Calculated properties

Formula & Symmetry & Method & Electron mobility μn in the solar cell [cm2/V·s] & Hole drift mobility in the PV cell [cm2/V·s] \\
\hline
Ag2GeS3 & Cmc21 & AMSET (on r²SCAN's bands) & 245.2 & 14.9 \\